Q: What does r²SCAN shifted to the HSE06 gap give for SrZnOTe (space group Pnma, no. 62)?
A: The refractive index n_a at 589 nm is 2.36, the refractive index n along [010] at λ = 589 nm is 2.56 and the refractive index n_c at 589 nm is 2.36.

When MoO3 (Pnma) is measured, the refractive index is 2.3.
Q: What does r²SCAN shifted to the HSE06 gap give for MoO₃ (molybdenum trioxide) (space group Pnma, no. 62)?
A: The refractive index n_a at 589 nm is 2.56, the refractive index n along [010] at λ = 589 nm is 2.51 and the refractive index n_c at 589 nm is 2.28.

Task: estimate the r²SCAN shifted to the HSE06 gap result for TlBeCrS₃ (space group Cmcm, no. 63).
Answer: refractive index n_a at 589 nm 3.26, refractive index n along [010] at λ = 589 nm 3.06 and refractive index n_c at 589 nm 3.28

Task: estimate the r²SCAN+rVV10 shifted to the HSE06 gap result for BaAgPuS₃ (space group Cmcm, no. 63).
Answer: refractive index n_a at 589 nm 3.15, refractive index n along [010] at λ = 589 nm 2.56 and refractive index n_c at 589 nm 2.84

Task: estimate the r²SCAN shifted to the HSE06 gap + spin-orbit coupling result for Ra₂IBrF₂ (space group P4mm, no. 99).
Answer: refractive index at 589 nm (E ⊥ c) 1.86 and refractive index n_c at 589 nm 1.85

Task: estimate the r²SCAN shifted to the HSE06 gap result for MgZn₂Se₃ (space group Cc, no. 9).
Answer: refractive index n along [010] at λ = 589 nm 2.45, principal refractive index at 589 nm (axis close to the bc-plane normal) 2.46 and refractive index at 7° from [001] at a wavelength of 589 nm 2.46

Q: What does r²SCAN+rVV10 shifted to the HSE06 gap give for C₁₂H₃₂Cl₂MgN₄O₆ (space group P1̄, no. 2)?
A: The real part of the refractive index at 589 nm with the electric field 39° off the b axis is 1.54, the real part of the refractive index at 589 nm with the electric field 57° off the b axis is 1.60 and the refractive index at 44° from [001] at a wavelength of 589 nm is 1.66.

In experiments on K3Cr(CN)6 (P21/c), the refractive index is 1.5244 (at 589 nm, middle principal value).
Task: estimate the r²SCAN shifted to the HSE06 gap result for K₃Cr(CN)₆ (space group P2₁/c, no. 14).
Answer: refractive index n for 589 nm light polarised normal to (001) 1.62, refractive index n along [010] at λ = 589 nm 1.62 and refractive index n_a at 589 nm 1.63